Calculated properties

At the HSE06 level, LuAl7C32N16H32Br24 (space group No. 5) shows a calculated energy band gap of 3.54 eV. At the r2SCAN level, Ca2Pt4Sn3 (space group Cmce) shows a platinum 5d occupation number per atom of 9.2, an occupied Pt 5d band center relative to the Fermi level of -3.48 eV, a tin 5s occupation number per atom of 1.5, an occupied Sn 5s band center relative to the Fermi level of -8.08 eV, a tin 5p occupation number per atom of 2.9 and an occupied Sn 5p band center relative to the Fermi level of -3.76 eV. At the r2SCAN level, Al3Fe4Mn (space group No. 123) shows a closest Fe–Al contact distance of 2.60 Å and a first-neighbor distance r(Mn–Mn) of 2.64 Å. At the r2SCAN level, In2Zn2Au3 (space group No. 12) shows a reflection dip wavelength λ_dip of 430 nm and a reflectivity at the dip of 67 %. At the r²SCAN+U level, VMnRbO4 (space group No. 173) shows a rubidium 4p occupation number per atom of 6.0, a Rb 4p-band center vs. VBM (occupied states) of -9.84 eV, a manganese 3d occupation number per atom of 5.1, a Mn 3d-band center vs. VBM (occupied states) of -2.31 eV, a vanadium 3d occupation number per atom of 3.0 and a V 3d-band center vs. VBM (occupied states) of -4.17 eV. According to r2SCAN, the interface between crystalline Nb3TiN4 and a-Al2O3 (remark: a learned potential made the glass) has a work function of the metal surface exposed by separating the interface of 2.813 eV and an ideal work of separation with unrelaxed surfaces of 1.505 J/m^2. At the r²SCAN+rVV10 level, EuK6I8 (space group No. 225) shows an E above hull of 8 meV atom⁻¹, a crystal binding energy relative to isolated atoms of 3.02 eV per atom, a ρ_calc of 3.43 g/cm³ and a formation enthalpy with spin-orbit coupling of -1.703 eV per atom. According to r²SCANh, Li16Ta15NbO48 (space group Cm) has a calculated energy band gap of 4.02 eV.